Task: estimate the r²SCAN+rVV10 result for monoclinic Tl2Bi2USe6 (C2/m, #12).
Answer: V/N 31.6 Å3/atom

Q: What does r2SCAN give for hexagonal YMoGe3 (P6_3/mmc, #194)?
A: The volume-normalised absorption cross-section of a small spherical particle in water over 400–700 nm is 7.7 μm²/μm³ and the volume-normalised absorption cross-section of a small spherical particle in water over 700–1350 nm is 4.7 μm²/μm³.

Task: estimate the r²SCAN shifted to the HSE06 gap result for orthorhombic PrBS3 (Pna2_1, #33).
Answer: index of refraction along a at a wavelength of 589 nm 2.50, n (E ∥ b, λ = 589 nm) 2.63 and c-axis refractive index at 589 nm 2.61

Task: estimate the r²SCAN with HSE06 band edges result for F_O in triclinic Y3CuO6 (P-1, #2) (2i site at (0.48, 0.74, 0.98)) (remark: further charges may be stable).
Answer: N_unpaired (q = +1) 0.00 and N_unpaired (q = 0) 1